DFT results

With r²SCAN+rVV10, we obtain for melt-quenched amorphous As0.41S0.37Ge0.22 (remark: a learned potential made the glass) a density of 3.78 g/cm³.

Calculations on CaFeCoC2 (I-4m2, No. 119) with r2SCAN meta-GGA yield a unscreened plasma energy of free electrons of 3.71 eV, a least unscreened plasma energy over polarisations of 3.20 eV, a lowest plasmon of 11.89 eV, a sunlight absorbed by an opaque piece of 54 %, a daylight through a 10 nm film of 31 % and a width of hyperbolic range of 0.00 eV.

Calculations on MnCoNi3 (Cm, No. 8) with DFT (PBEsol) yield a net magnetic moment of 1.3 μB per atom.

With r2SCAN meta-GGA, we obtain for Ca12Ni6In (Im-3, No. 204) a states at the Fermi level of 0.49 per eV per atom.

With r2SCAN meta-GGA, we obtain for RhOF (P21, No. 4) a shear modulus of 56.6 GPa, a Young's modulus of 150 GPa, a Poisson ratio of 0.33, a density of 6.59 g/cm³, a hydrostatic bulk modulus of 139 GPa and a universal anisotropy index of 2.3.

With DFT (PBEsol), we obtain for Eu2Li2Te2HF (P21/m, No. 11) (superlattice with 2/2 periodicity) a net magnetic moment of 1.8 μB per atom.

With r²SCAN+U, we obtain for Sc3VO6 (R-3, No. 148) a mean electron effective mass of 22.00 electron masses.

Calculations on La4SnBi2Te (I-4m2, No. 119) with r²SCAN+rVV10 yield a shear modulus of 29.9 GPa, a Young's modulus of 75.6 GPa, a Poisson ratio of 0.26, a density of 7.13 g/cm³, a hydrostatic bulk modulus of 53.5 GPa and a universal anisotropy index of 1.9.